We ran HSE12 on the (100) surface of InGa4As4Sb (space group Imm2) (8.3 Å film) and found that its calculated band gap is 1.6 eV. We ran DFT (r2SCAN) on BeB<sub>2</sub>O<sub>4</sub> (space group I-42d) and found that its calculated band gap is 8.4 eV. We ran DFT (r2SCAN) on Co<sub>3</sub>CuAl<sub>3</sub> (space group R3m) (uniaxial strain ∥ [0001]: +1.5%) and found that its calculated band gap is 0.0 eV. When PuHO (space group P4/nmm) is calculated with hybrid DFT (HSE06), the calculated band gap is 2.2 eV.